We ran r2SCAN on tetragonal LiY4Ru3 in P4/mmm and found that its states at the Fermi level is 0.40 per eV per atom. When orthorhombic Ti2TaCo3 in Imma is calculated with r2SCAN, the states at the Fermi level is 0.60 per eV per atom. When tetragonal Y2Al2Sn in P4/mbm is calculated with r2SCAN, the states at the Fermi level is 0.32 per eV per atom. We ran r2SCAN on tetragonal Ca2Ni4ZnSb3 in P-4m2 and found that its states at the Fermi level is 0.50 per eV per atom.